First-principles data

Q: What does r2SCAN+rVV10 give for 2H-CdI₂ (#164)?
A: The conventional cell volume is 107.7 Å³ and the number of atoms in the cell is 3.